Calculated properties

We ran r2SCAN on Cs2SbF5 in Cmcm, #63 and found that its minimum antimony–fluorine bond distance d_min is 1.97 angstrom and its minimum cesium–fluorine bond distance d_min is 2.95 angstrom.